DFT results

## rhombohedral Y2Ta2Rh3 (R-3m, #166)
MACE-MPA-0 (machine-learned potential) results
volume of the unit cell (hexagonal axes, Z = 3): 451.1 Å³
volume per atom: 21.48 Å³